Compound	Symmetry	Case	Method	Remark	Result
ClFeO4W	P4/nmm	two-dimensional (2D) nanosheet, 2-layer-thick film	HISS	not the ground state	theoretical energy gap 3.76 eV
GaSe monolayer in contact with Ti(0001)	-	-	r2SCAN+rVV10 with HSE06 band edges	the sheet didn't stay whole; this method failed a lab check: a barrier's change between two contacts, against spectra	φBn 1.585 eV; φBp 1.403 eV